When C6H17GeN3S3 (space group P-1) is calculated with r2SCAN+rVV10, the mean electron mass is 4.30 electron masses.

We ran r2SCAN+SOC on Ba2SrNa (space group Cmm2) (on the lattice of Ba2SrCa) and found that its calculated band gap is 0.00 eV.